compound; symmetry; method; mass enhancement by the Gutzwiller approximation; electronic heat capacity coefficient γ by the Gutzwiller approximation, per formula unit [mJ/(mol K²)]; root-mean-square local moment along one axis by the Gutzwiller approximation, on the most magnetic site [μB]
B2 PdAl; Pm-3m; r²SCAN+Gutzwiller; 1.00; 1.1; 0.57